DFT results

compound, symmetry, functional, remark, net moment [μB/formula unit]
rhombohedral Li2Cu3Si, #166, r²SCAN, -, 0.00
rhombohedral KDyO2, #166, r²SCAN, 4f moments left out, 0.00
Cu9Ag, Pmmm, r²SCAN, -, 0.00
orthorhombic CsTa14W2Si16N40, #38, r²SCAN, the magnetic order is undecided, 2.35
tetragonal Ba2TmCu3O6, #123, r²SCAN, other calculations of this phase find no net moment, 2.23
tetragonal BaMnGe, #129, r²SCAN, -, 0.00
triclinic Al3NiTe4Br4, #1, LDA, another spin order may be lower, 0.79
Mn2FeO3F, R-3m, r2SCAN+U, -, 5.00
cubic Ho3Os4Ge13, #223, r²SCAN, 4f moments left out, 0.00
tetragonal BaTi2Sb2S, #123, LDA, -, 0.00
tetragonal MgCo2B2, #139, r²SCAN, -, 0.00
base-centered orthorhombic (BCO) nitinol, -, r²SCAN, -, 0.00